Computed values

Within sX-LDA, chalcopyrite CdSnAs2 [I-42d] is found to have a volume of the unit cell (16 atoms) of 438.0 Å³.
Within r²SCAN, hexagonal PdCuIn<sub>2</sub> [P-6m2] is found to have a unit-cell volume of 72.01 Å³, a number of formula units Z of 1 and a volume per atom of 18.00 Å³.
Within r²SCAN, orthorhombic Sr<sub>3</sub>Zn<sub>8</sub> [Immm] is found to have a cell volume V (22 atoms) of 502.3 Å³ and a volume per atom of 22.83 Å³.
Within MACE-MPA-0 (machine-learned potential), RhCo [C2/m] is found to have a cell volume V (Z = 4) of 102.0 Å³.
trigonal Th<sub>2</sub>NBiO [P3m1] was studied in r²SCAN, where its conventional cell volume equals 110.7 Å³, its number of atoms in the cell equals 5 and its volume per atom equals 22.13 Å³.
triclinic barium bismuthate [P-1] was studied in PBEsol, where its volume of the conventional unit cell equals 347.0 Å³ and its number of formula units Z equals 4.
monoclinic GdPaRh<sub>2</sub> [P2<sub>1</sub>/m] was studied in r²SCAN, where its conventional cell volume equals 172.7 Å³ and its number of formula units Z equals 2.
orthorhombic neodymium oxycarbonate [Cmcm] was studied in r²SCAN, where its cell volume V (32 atoms) equals 434.6 Å³.
trigonal Ge<sub>2</sub>S<sub>2</sub>SeTe [P3m1] was studied in r2SCAN+rVV10, where its unit-cell volume equals 134.5 Å³ and its number of formula units Z equals 1.
Within GFN1-xTB (tight binding), monoclinic Al<sub>5</sub>GaNP<sub>2</sub>As<sub>3</sub> [Cm] is found to have a volume of the conventional unit cell of 481.9 Å³ and a number of formula units Z of 2.
Within r²SCAN, tetragonal Ba<sub>2</sub>Ag<sub>2</sub>ZnO<sub>2</sub>Se<sub>2</sub> [I4/mmm] is found to have a cell volume of 362.2 Å³ and a number of formula units Z of 2.
Within PET-OMat-S (machine-learned potential), orthorhombic RhCu [Pmma] is found to have a unit-cell volume of 52.61 Å³ and a number of formula units Z of 2.
Within LDA, orthorhombic ZrInSb<sub>2</sub> [Amm2] is found to have a volume of the unit cell of 190.4 Å³ and a number of formula units Z of 2.
Within r²SCAN, monoclinic K<sub>2</sub>HgSiSSe<sub>3</sub> [Cm] is found to have a unit cell volume (Z = 2) of 455.7 Å³ and a volume per atom of 28.48 Å³.
Fe2P-type barium iodide was studied in PET-MAD-S 1.6 (machine-learned potential), where its cell volume V equals 380.9 Å³, its number of formula units Z equals 3 and its volume per atom equals 42.32 Å³.
Within r2SCAN+U, K3Ni3MnO8 [C2/m] is found to have a unit cell volume (Z = 2) of 365.4 Å³.
Within r2SCAN+rVV10, tetragonal NaBiCu<sub>2</sub>O<sub>4</sub> [P4/mmm] is found to have a unit-cell volume of 95.20 Å³ and a number of formula units Z of 1.
Within r2SCAN+rVV10, tetragonal CuBe<sub>2</sub>GaSe<sub>4</sub> [I-4] is found to have a cell volume V of 305.8 Å³, a number of atoms in the cell of 16 and a volume per atom of 19.11 Å³.
Within PET-MAD-S 1.6 (machine-learned potential), δ-AuSn [P63/mmc] is found to have a cell volume V of 91.83 Å³ and a number of atoms in the cell of 4.
tetragonal BaSr<sub>2</sub>Zn [P4/mmm] was studied in BLYP, where its unit cell volume (4 atoms) equals 183.1 Å³.
Within revPBE+D3(BJ), Al3PAs2 [P3m1] is found to have a unit cell volume (Z = 1) of 128.3 Å³.
Within r2SCAN+rVV10, SnGeF6 [R-3] is found to have a cell volume (hexagonal axes) of 289.2 Å³ and a number of formula units Z of 3.
Within r²SCAN, spinel-type potassium zinc cyanide is found to have a unit cell volume of 1953 Å³, a number of formula units Z of 8 and a volume per atom of 22.19 Å³.
Within PBEsol, orthorhombic Sc<sub>3</sub>GaAlN<sub>5</sub> [Imm2] is found to have a volume of the conventional unit cell of 206.9 Å³ and a number of formula units Z of 2.